Q: What does DFT (r2SCAN) give for Al1 As4 Ga2 In2 Sb1 in Cm?
A: The unit cell volume is 523.8 Å³, the number of formula units Z is 2 and the volume per atom is 26.19 Å³.

Q: What does DFT (r2SCAN) give for Hf4 N3 P2 in R-3m?
A: The cell volume (hexagonal axes) is 371.5 Å³ and the number of atoms in the cell is 27.

Task: estimate the PET-MAD-S 1.6+D3(BJ) (machine-learned potential) result for Mg1 Se1 in R3m.
Answer: unit cell volume (hexagonal axes) 466.9 Å³ and number of formula units Z 9

Q: What does DFT-PBE give for Hf1 Mg14 Sn1 in Amm2?
A: The cell volume is 722.1 Å³ and the number of atoms in the cell is 32.

Q: What does r²SCAN+U give for Ca1 Cu3 Ga2 O12 Sb2 in Pn-3?
A: The volume of the unit cell (Z = 2) is 415.2 Å³ and the volume per atom is 10.38 Å³.

Q: What does hybrid DFT (HSE06) give for Mn1 Pd1 Si2 Sr1 in F222 (remark: doubtful)?
A: The unit cell volume is 380.2 Å³ and the number of formula units Z is 4.

Task: estimate the PBE+D3(BJ) result for As1 In4 P2 Sb1 in P-42m.
Answer: unit-cell volume 232.4 Å³ and number of formula units Z 1

Q: What does SevenNet-l3i5 (machine-learned potential) give for Co1 Cr4 Zr1 in P4/mmm?
A: The conventional cell volume is 81.09 Å³ and the number of atoms in the cell is 6.

Task: estimate the DFT (r2SCAN) result for Ga2 Nb1 in P6_222.
Answer: unit cell volume (9 atoms) 150.2 Å³ and volume per atom 16.69 Å³

Q: What does r²SCAN+rVV10 give for Nd1 Se2 in P2_1/c?
A: The volume of the unit cell (Z = 4) is 297.0 Å³ and the volume per atom is 24.75 Å³.

Task: estimate the DFT (r2SCAN) result for Cd1 Hg2 S4 Zn1 in P-42m.
Answer: unit-cell volume (8 atoms) 193.3 Å³

Task: estimate the DFT-PBEsol result for Ge2 Nb1 Ta1 Ti2 in P-4m2.
Answer: volume of the conventional unit cell 100.1 Å³ and number of formula units Z 1

Q: What does SevenNet-0 (machine-learned potential) give for Al4 As1 Sb3 in Cm?
A: The volume of the conventional unit cell is 453.3 Å³, the number of formula units Z is 2 and the volume per atom is 28.33 Å³.

Task: estimate the DFT (LDA) result for CsCl-type ZrOs.
Answer: unit cell volume (Z = 1) 33.56 Å³ and volume per atom 16.78 Å³

Task: estimate the r²SCAN+rVV10 result for Mo2 S4 Se2 W1 in P3m1.
Answer: volume of the conventional unit cell 175.3 Å³ and number of formula units Z 1

Task: estimate the DFT (r2SCAN) result for Hg1 Mg1 S2 in Pmc2_1.
Answer: cell volume V 194.2 Å³ and number of formula units Z 2

Q: What does DFT-PBE give for As2 S1 Sr3 in P-62m?
A: The unit cell volume is 367.8 Å³ and the number of formula units Z is 2.

Q: What does HSE06+D3 give for InAlI4 in C2/m?
A: The conventional cell volume is 424.6 Å³, the number of formula units Z is 2 and the volume per atom is 35.38 Å³.

Q: What does HSE06+D3(BJ) give for Ni1 Pt1 Te4 in P2/m?
A: The cell volume V (Z = 1) is 132.4 Å³.

Task: estimate the DFT (r2SCAN) result for B1 Hf2 N1 in P6_3/mmc.
Answer: unit cell volume (16 atoms) 198.1 Å³

Task: estimate the DFT (r2SCAN) result for Bi16 O56 Ti15 W1 in P-1.
Answer: unit cell volume (88 atoms) 1132 Å³ and volume per atom 12.86 Å³

Q: What does EAM (force field) give for Ni2 Pt1 in I4/mmm?
A: The cell volume is 71.00 Å³ and the number of formula units Z is 2.

Q: What does AM05 give for Sr(NO3)2 in Pa-3?
A: The unit-cell volume (36 atoms) is 484.2 Å³.

Q: What does PET-MAD-S 1.6 (machine-learned potential) give for Cd1 S2 Zn1 in P3m1?
A: The unit cell volume is 89.50 Å³, the number of formula units Z is 1 and the volume per atom is 22.38 Å³.

Task: estimate the r²SCAN+D4 result for C6H4ClNO in P2_1.
Answer: unit-cell volume 302.1 Å³, number of atoms in the cell 26 and volume per atom 11.62 Å³

Q: What does r²SCANh give for Cd1 Pb4 Se1 Te4 in Imm2?
A: The volume of the conventional unit cell is 671.0 Å³ and the number of atoms in the cell is 20.

Task: estimate the r²SCAN+rVV10 result for C17H13CuN3O6 in C2.
Answer: volume of the conventional unit cell 1507 Å³ and number of atoms in the cell 160

Task: estimate the SevenNet-l3i5 (machine-learned potential) result for Ca1 Se1 in P6_3/mmc.
Answer: volume of the unit cell 108.0 Å³ and number of atoms in the cell 4

Task: estimate the vdW-DF3-opt1 result for Ir1 Rb1 S2 in R-3m.
Answer: unit-cell volume (hexagonal axes, Z = 3) 247.7 Å³

Task: estimate the DFT-PBE result for La2Ni7AlGe2 in P2/m.
Answer: unit cell volume (12 atoms) 184.1 Å³

Task: estimate the rev-vdW-DF2 result for Ge1 S2 in P2_1/c.
Answer: unit cell volume 290.2 Å³ and number of formula units Z 4

Q: What does DFT-PBEsol give for ScTi2NbC4 in Imma?
A: The unit-cell volume is 341.3 Å³ and the number of formula units Z is 4.